First-principles data

| crystal | space group | theory | result |
|---|---|---|---|
| Pd8Si2Se | C2/m | r²SCAN | Pd 4d partial density of states at the Fermi level per eV per Pd atom 0.23; Si 3p partial density of states at the Fermi level per eV per Si atom 0.28; Se 4p partial density of states at the Fermi level per eV per Se atom 0.45 |
| ordered Hf0.5Ti0.5Cr2 | F-43m, No. 216 | r²SCAN | Hf 5d partial density of states at the Fermi level per eV per Hf atom 0.27; Ti 3d partial density of states at the Fermi level per eV per Ti atom 0.37; Cr 3d partial density of states at the Fermi level per eV per Cr atom 0.49 |